Computed values

DFT-r2SCAN predicts that Ti6SnO (P63/m) has a mass that the first step takes up as Al of 6.4 %.